First-principles data

formula	space group	functional	result
ordered Hg₀.₂₅Zn₀.₇₅S	No. 8	SevenNet-0 (machine-learned potential)	unit cell volume (16 atoms) 349.4 Å³
KPdIn	No. 216	SevenNet-0 (machine-learned potential)	unit-cell volume (Z = 4) 336.0 Å³